compound & symmetry & system & theory & energy gap to the conduction band edge at the zone-boundary point k = (0, 1, 0) [eV] & energy of the lowest conduction band near the k-point (0.68, 0, −0.45) above the valence-band top [eV] \\
\hline
Sc1.8In0.2Si2O7 & C2/m & randomly mixed alloy & HSE06 hybrid DFT & 6.42 & 6.89 \\